Computed values

Compound	Space group	System	Method	Remark	Result
monoclinic C20H18OS	P2_1, #4	-	HSE06	-	calculated Eg (direct) 3.56 eV; calculated band-gap energy (incl. SOC) 3.51 eV
monoclinic In4Bi5	C2/m, #12	-	r2SCAN+rVV10	-	bandwidth of hyperbolic dispersion 0.00 eV; mean imaginary dielectric constant ε₂ due to interband transitions at wavelengths of 800 to 2500 nm 83
SnV2O6	C2/m	-	r²SCAN	-	5s-projected local density of states at the Fermi level per eV per tin atom 0.035; 5p-projected local density of states at the Fermi level per eV per tin atom 0.018; 3d-projected local density of states at the Fermi level per eV per vanadium atom 0.61; 2p-projected local density of states at the Fermi level per eV per oxygen atom 0.058
hexagonal La3Ni13B2	P6/mmm, #191	-	r²SCAN	-	Bader volume averaged over La sites 19.0 Å³; Bader volume averaged over Ni sites 12.8 Å³; Bader volume averaged over B sites 7.8 Å³
InCrBr6	C2	-	r2SCAN+U+rVV10 shifted to the HSE06 gap	-	n∞ 2.07; high-frequency dielectric constant 4.29; refractive index at 589 nm 2.17; long-wavelength birefringence 0.055; birefringence at 589 nm 0.068; νd 14
TeSe2	P-3m1	electrons	HSE06 with spin–orbit coupling	-	peak thermoelectric power factor per relaxation time at room temperature 2.5 ×10¹⁰ W/(m K² s); peak thermoelectric power factor per relaxation time at 600 K 13 ×10¹⁰ W/(m K² s); peak thermoelectric power factor per relaxation time at 900 K 28 ×10¹⁰ W/(m K² s)
orthorhombic La3Sn7	Cmmm, #65	-	PBEsol with spin–orbit coupling	-	ħΩ_p 3.6 eV; ⟨v_F²⟩^(1/2) 0.46 ×10⁶ m/s; logarithmic moment ωln of the Eliashberg function 9.3 meV; Allen–Dynes root-mean-square phonon frequency ω2 11 meV; λ⟨ω²⟩ 77 meV²; phonon energy ħω where cumulative λ(ω) reaches λ/2 9.4 meV
orthorhombic BaMg2Au	Cmcm, #63	-	r²SCAN	-	elastic constant C44 17.1 GPa; elastic constant C55 30.9 GPa; elastic constant C66 19.6 GPa
Ca6In5Bi	Cmmm	-	r²SCAN	-	resistivity–mean free path product along the worst axis 30.9 ×10⁻¹⁶ Ω m²
beta-SnSe	-	-	r2SCAN with spin–orbit coupling	The undoped crystal's own electrons and holes change the coefficient by 10 μV/K or more up to 10¹⁸ per cm³ at 600 K and up to 10¹⁹ at 900 K, and the second set's often at heavier doping and lower temperature too. Those values hang on the gap, and on giving electrons and holes the same relaxation time. r2SCAN usually makes a gap too narrow. HSE06 gives these bands a gap of 0.45 eV	relaxation-time-normalized electrical conductivity of the undoped crystal parallel to the a axis at room temperature 0.0050 ×10¹⁸ per Ω m s; relaxation-time-normalized electrical conductivity of the undoped crystal parallel to the a axis at 600 K 0.23 ×10¹⁸ per Ω m s; relaxation-time-normalized electrical conductivity of the undoped crystal parallel to the a axis at 900 K 1.1 ×10¹⁸ per Ω m s; intrinsic σ/τ along b at room temperature 0.0086 ×10¹⁸ per Ω m s; intrinsic σ/τ along b at 600 K 0.42 ×10¹⁸ per Ω m s; intrinsic σ/τ along b at 900 K 2.2 ×10¹⁸ per Ω m s
cubic YNi4Au	F-43m, #216	-	r²SCAN	-	absolute local spin moment on Ni including SOC 0.38 μB; total spin magnetic moment with spin-orbit coupling 1.24 μB per formula unit
monoclinic Li5TaO5	C2/m, #12	Ta interstitial, in the growth that favours it most	r2SCAN with HSE06 band edges	further charges may be stable	formation energy with the Fermi level at midgap 0.02 eV
monoclinic Sr3Mg2Sn4	C2/m, #12	-	r²SCAN	-	elastic constant C46 -0.6 GPa
rhombohedral SrAu4ZnAl2	R-3m, #166	-	r²SCAN	-	Vzz at the Sr nucleus -0.40 ×10²¹ V/m²; Sr quadrupolar asymmetry parameter ηQ 0.00; absolute value of eQV_zz/h at the strontium nucleus 2.94 MHz; highest Sr NQR frequency 0.490 MHz; Vzz at the Zn nucleus 2.10 ×10²¹ V/m²; Zn quadrupolar asymmetry parameter ηQ 0.00
cubic Y2MnSe4(110) surface	Fd-3m, #227	top layer half a plane of YSe2, then YMnSe2	r2SCAN+rVV10	-	E_surf 0.95 J m-2
monoclinic K2Pb2Te2Se	C2/m, #12	-	r2SCAN shifted to the HSE06 gap with spin–orbit coupling	-	calculated absorption edge offset above Eg 0.21 eV; coefficient of direct absorption for 589 nm light 15 per μm; η_max of an ideal 0.5 μm thick solar cell (direct transitions only) 20.3 %